Computed values

monoclinic NdCrOS<sub>2</sub> (space group C2/m), at 600 K by r²SCAN => median heat-carrier MFP 21 nm, median group velocity of heat-carrying phonons 2.8 km s⁻¹, median lifetime of heat-carrying phonons 7.1 ps
monoclinic Pt<sub>5</sub>Se<sub>4</sub> (space group P2<sub>1</sub>/c), at 600 K by r²SCAN => median heat-carrier MFP 30 nm, median group velocity of heat-carrying phonons 1.8 km s⁻¹, median lifetime of heat-carrying phonons 16 ps
MgO (space group P63mc), at 300 K by r²SCAN => median heat-carrier MFP 58 nm, median group velocity of heat-carrying phonons 4.7 km s⁻¹, median lifetime of heat-carrying phonons 11 ps
monoclinic KEuSiS<sub>4</sub> (space group P2<sub>1</sub>), at 300 K by r²SCAN => median heat-carrier MFP 17 nm, median group velocity of heat-carrying phonons 2.0 km s⁻¹, median lifetime of heat-carrying phonons 7.7 ps
CaSiN2 (space group Pbca), at 600 K by r²SCAN => median heat-carrier MFP 6.3 nm, median group velocity of heat-carrying phonons 3.6 km s⁻¹, median lifetime of heat-carrying phonons 1.5 ps
triclinic Rb<sub>2</sub>Li<sub>2</sub>SiO<sub>4</sub> (space group P-1), at 300 K by r²SCAN => median heat-carrier MFP 12 nm, median group velocity of heat-carrying phonons 2.5 km s⁻¹, median lifetime of heat-carrying phonons 5.1 ps
trigonal EuGa<sub>2</sub>Si<sub>2</sub>O<sub>8</sub> (space group P-3), at 300 K by r²SCAN => median heat-carrier MFP 18 nm, median group velocity of heat-carrying phonons 2.4 km s⁻¹, median lifetime of heat-carrying phonons 7.5 ps
NiSiTe (space group Pca21), at 600 K by r²SCAN => median heat-carrier MFP 30 nm, median group velocity of heat-carrying phonons 2.8 km s⁻¹, median lifetime of heat-carrying phonons 9.3 ps
tetragonal ordered Mg<sub>0.5</sub>Cd<sub>0.25</sub>Zn<sub>0.25</sub>O (space group I-42m), at 300 K by r²SCAN => median heat-carrier MFP 72 nm, median group velocity of heat-carrying phonons 3.5 km s⁻¹, median lifetime of heat-carrying phonons 23 ps
rhombohedral LiSr<sub>3</sub>Be<sub>3</sub>(BO<sub>3</sub>)<sub>3</sub>F<sub>4</sub> (space group R3m), at 600 K by r²SCAN => median heat-carrier MFP 3.3 nm, median group velocity of heat-carrying phonons 2.6 km s⁻¹, median lifetime of heat-carrying phonons 1.2 ps
rhombohedral ScCrS<sub>3</sub> (space group R-3), at 600 K by r²SCAN => median heat-carrier MFP 22 nm, median group velocity of heat-carrying phonons 3.3 km s⁻¹, median lifetime of heat-carrying phonons 5.4 ps
monoclinic ScSi<sub>4</sub>B<sub>18</sub>C (space group C2/m), at 600 K by r²SCAN => median heat-carrier MFP 30 nm, median group velocity of heat-carrying phonons 5.1 km s⁻¹, median lifetime of heat-carrying phonons 6.5 ps
orthorhombic SrCaMgP<sub>2</sub> (space group Cmc2<sub>1</sub>), at 600 K by r2SCAN+rVV10 => median heat-carrier MFP 16 nm, median group velocity of heat-carrying phonons 2.9 km s⁻¹, median lifetime of heat-carrying phonons 5.0 ps
α-AgSbS2 (space group C2/c), at 300 K by r²SCAN => median heat-carrier MFP 22 nm, median group velocity of heat-carrying phonons 1.3 km s⁻¹, median lifetime of heat-carrying phonons 13 ps
triclinic Ca<sub>2</sub>Cr<sub>3</sub>O<sub>8</sub> (space group P-1), at 300 K by r2SCAN+U => median heat-carrier MFP 43 nm, median group velocity of heat-carrying phonons 4.0 km s⁻¹, median lifetime of heat-carrying phonons 10 ps
scheelite holmium orthovanadate, at 600 K by r²SCAN => median heat-carrier MFP 15 nm, median group velocity of heat-carrying phonons 2.9 km s⁻¹, median lifetime of heat-carrying phonons 4.2 ps
cubic SrGd<sub>2</sub>O<sub>4</sub> (space group Fd-3m), at 600 K by r²SCAN => median heat-carrier MFP 64 nm, median group velocity of heat-carrying phonons 2.6 km s⁻¹, median lifetime of heat-carrying phonons 21 ps
rhombohedral ZnMn(CO<sub>3</sub>)<sub>2</sub> (space group R-3), at 300 K by r2SCAN+U => median heat-carrier MFP 15 nm, median group velocity of heat-carrying phonons 3.2 km s⁻¹, median lifetime of heat-carrying phonons 4.2 ps
NdBO3 (space group P-1), at 300 K by r²SCAN => median heat-carrier MFP 16 nm, median group velocity of heat-carrying phonons 2.9 km s⁻¹, median lifetime of heat-carrying phonons 4.7 ps
monoclinic FeH<sub>2</sub>P<sub>2</sub>O<sub>7</sub> (iron(II) dihydrogen diphosphate) (space group C2/c), at 300 K by r2SCAN+U => median heat-carrier MFP 19 nm, median group velocity of heat-carrying phonons 3.0 km s⁻¹
orthorhombic Sr<sub>2</sub>ZnP<sub>2</sub> (space group Ibam), at 600 K by r2SCAN+rVV10 => median heat-carrier MFP 19 nm, median group velocity of heat-carrying phonons 2.5 km s⁻¹, median lifetime of heat-carrying phonons 6.4 ps
LiBaP (space group P63/mmc), at 600 K by r2SCAN+rVV10 => median heat-carrier MFP 24 nm, median group velocity of heat-carrying phonons 2.5 km s⁻¹, median lifetime of heat-carrying phonons 8.2 ps
FeOCl-type zirconium nitride bromide, at 600 K by r2SCAN+rVV10 => median heat-carrier MFP 5.0 nm, median group velocity of heat-carrying phonons 3.1 km s⁻¹, median lifetime of heat-carrying phonons 1.8 ps
rhombohedral InCr<sub>2</sub>VO<sub>6</sub> (space group R3), at 300 K by r2SCAN+U => median heat-carrier MFP 100 nm, median group velocity of heat-carrying phonons 3.8 km s⁻¹, median lifetime of heat-carrying phonons 20 ps